Simulation summary

r2SCAN+D3 run on zircon-type ZrSiO4 (remark: of the electrons alone, at long wavelengths) finished: refractive index (RI) = 1.97, refractive index anisotropy (Δn) = 0.0504 [measured: refractive index = 1.925 (zircon, at 589 nm), size of the birefringence = 0.059 (zircon, at 589 nm)]
GGA-PBEsol run on rock-salt SrS (Fm-3m), on the r2SCAN+rVV10 structure (remark: on the structure from r²SCAN+rVV10, of the electrons alone, at long wavelengths) finished: refractive index (RI) = 2.19, refractive index anisotropy (Δn) = 0.000 [measured: refractive index = 2.11 (at 590 nm)]
r2SCAN, of the electrons alone, at long wavelengths run on Sr18NiTi8O36 (C2/m) finished: refractive index (RI) = 2.192, refractive index anisotropy (Δn) = 0.097
r2SCAN, of the electrons alone, at long wavelengths run on Pb25Mg7Se8S24 (R3m) finished: refractive index (RI) = 3.398, refractive index anisotropy (Δn) = 0.013
r2SCAN with independent particles and r2SCAN's gap run on chalcopyrite-type ZnSiP2, single point on the r2SCAN geometry (remark: at long wavelengths) finished: refractive index (RI) = 3.13, refractive index anisotropy (Δn) = 0.0133 [measured: refractive index = 3.06 (at 900 nm, in the basal plane, 300 K), size of the birefringence = 0.007 (at 2066 nm, 300 K)]
HSE06 hybrid DFT run on Ba3NiTa2O9 (P-3m1), on the r2SCAN+D3 structure (remark: on the structure from r²SCAN+D3, of the electrons alone, at long wavelengths) finished: refractive index (RI) = 2.09, refractive index anisotropy (Δn) = 0.0140
HSEsol run on antifluorite Mg2Sn (Fm-3m) (remark: of the electrons alone, at long wavelengths) finished: refractive index (RI) = 3.92, refractive index anisotropy (Δn) = 0.000 [measured: refractive index = 4.2 (at 550 nm, approximate value)]
HSE06, on the structure from r2SCAN+U, of the electrons alone, at long wavelengths run on TaWO5 (P-1) finished: refractive index (RI) = 2.598, refractive index anisotropy (Δn) = 0.348
r2SCAN+D3 run on Ba2YTaO6 (Fm-3m) (remark: of the electrons alone, at long wavelengths) finished: refractive index (RI) = 2.06, refractive index anisotropy (Δn) = 0.000